DFT (r2SCAN) predicts that Ta$_{3}$SiN$_{4}$ [Pm$\bar{3}$m, #221] has a bulk modulus B of 291 GPa.
DFT (r2SCAN) gives strontium nickel antimonide (SrNi$_{2}$Sb$_{2}$) [I4/mmm, #139] a bulk modulus B of 73 GPa.